Task: estimate the r²SCAN result for Co₂₀Al₃B₆ (Fm3̄m).
Answer: conventional cell volume 1124 Å³ and number of formula units Z 4

Task: estimate the CHGNet 0.3.0 (machine-learned potential) result for CaPbTi₂O₆ (Pmm2) (remark: doubtful: it relaxed to a cell whose proportions differ from the given one's by over 8%).
Answer: conventional cell volume 136.7 Å³, number of atoms in the cell 10 and volume per atom 13.67 Å³

Task: estimate the GGA-PBE result for Ga7P6As (Imm2).
Answer: conventional cell volume 594.4 Å³ and number of atoms in the cell 28

Q: What does r2SCAN+rVV10 give for LaBiSb₂ (P4/mmm)?
A: The conventional cell volume is 116.2 Å³ and the number of atoms in the cell is 4.

Task: estimate the LDA result for ZrSe (P4/nmm).
Answer: conventional cell volume 76.98 Å³ and number of formula units Z 2

Task: estimate the r²SCAN result for CuScO₂ (P2/c).
Answer: conventional cell volume 97.68 Å³ and number of atoms in the cell 8

Q: What does HSE06 give for HfTaPt2Si2 (Pmn21)?
A: The conventional cell volume (12 atoms) is 185.3 Å³ and the volume per atom is 15.44 Å³.

Q: What does r²SCAN give for HfTiMo14 (Cmmm)?
A: The conventional cell volume is 508.8 Å³, the number of formula units Z is 2 and the volume per atom is 15.90 Å³.

Task: estimate the SevenNet-l3i5 (machine-learned potential) result for TiO₂(B).
Answer: conventional cell volume (24 atoms) 293.5 Å³

Q: What does PET-MAD-S 1.6 (machine-learned potential) give for MgAuGaSe₃ (Cm)?
A: The conventional cell volume (12 atoms) is 302.4 Å³.

Q: What does PET-OMat-S (machine-learned potential) give for CaCuFeGe₂ (I4̄m2) (remark: not the ground state)?
A: The conventional cell volume is 175.3 Å³, the number of atoms in the cell is 10 and the volume per atom is 17.53 Å³.

Task: estimate the GGA-PBEsol result for CdFe₂SiP (I4mm).
Answer: conventional cell volume 133.4 Å³ and number of formula units Z 2

Q: What does PET-OMAD-S (machine-learned potential) give for Cu3Au-type Pd₃Sn?
A: The conventional cell volume is 62.67 Å³ and the number of formula units Z is 1.

Task: estimate the SevenNet-l3i5 (machine-learned potential) result for Pb₂STe (P4/mmm).
Answer: conventional cell volume 126.1 Å³ and number of formula units Z 1

Q: What does r²SCAN give for BePb₂SnTe₄ (P2/m)?
A: The conventional cell volume (Z = 1) is 242.4 Å³.

Q: What does r²SCAN give for D022 Mn₃Ga (remark: not the ground state; doubtful)?
A: The conventional cell volume is 103.3 Å³ and the number of atoms in the cell is 8.

Task: estimate the r2SCAN+rVV10 result for CuAu-ordered InAlAs₂ (P4̄m2).
Answer: conventional cell volume 100.9 Å³ and number of formula units Z 1

Q: What does GGA-PBEsol give for DyCu₂Si₂ (I4/mmm)?
A: The conventional cell volume (10 atoms) is 153.0 Å³.

Task: estimate the revPBE result for B2 LaMg.
Answer: conventional cell volume (Z = 1) 63.86 Å³

Q: What does SevenNet-l3i5 (machine-learned potential) give for TaZrTi₂N₄ (Pmm2)?
A: The conventional cell volume (8 atoms) is 84.08 Å³ and the volume per atom is 10.51 Å³.

Task: estimate the HSE12 result for Hf6FeSe2 (P-62m).
Answer: conventional cell volume (Z = 1) 167.7 Å³

Q: What does GGA-PBEsol give for CdZnO₂ (P3m1)?
A: The conventional cell volume is 223.2 Å³, the number of formula units Z is 4 and the volume per atom is 13.95 Å³.

Q: What does r²SCAN give for FeB-type ZrGe?
A: The conventional cell volume (8 atoms) is 150.4 Å³ and the volume per atom is 18.80 Å³.

Q: What does PET-OMat-S (machine-learned potential) give for Nb₂O₅ (Pmmn)?
A: The conventional cell volume is 205.8 Å³ and the number of formula units Z is 2.

Q: What does r²SCAN give for BaCu₂P₄ (Fddd)?
A: The conventional cell volume is 1051 Å³ and the number of formula units Z is 8.

Q: What does r²SCAN give for RuP₄ (C2/m)?
A: The conventional cell volume is 160.0 Å³ and the number of formula units Z is 2.

Task: estimate the r²SCAN result for Zr3CoZn (I4mm).
Answer: conventional cell volume (Z = 2) 187.3 Å³

Q: What does PET-OMat-S (machine-learned potential) give for PtCu (Cmmm)?
A: The conventional cell volume (Z = 8) is 221.0 Å³.

Q: What does LDA give for TiS2 (Pa-3)?
A: The conventional cell volume (12 atoms) is 204.6 Å³.

Task: estimate the r²SCAN result for α-BaTi(PO₄)₂.
Answer: conventional cell volume 333.4 Å³ and number of formula units Z 2

Task: estimate the r2SCAN+rVV10 result for Cs₄OCl₂ (C2/m).
Answer: conventional cell volume 484.4 Å³ and number of atoms in the cell 14

Q: What does MACE-MPA-0 (machine-learned potential) give for Mn₂Fe₂CoPd₂Ni (Fmmm)?
A: The conventional cell volume (32 atoms) is 419.9 Å³.